VPtGe (P2_1/m, #11) by vdW-DF-cx → enthalpy of formation -0.4 eV/atom
RbUO3Br (P2_1/m, #11) by r2SCAN → enthalpy of formation -2.8 eV/atom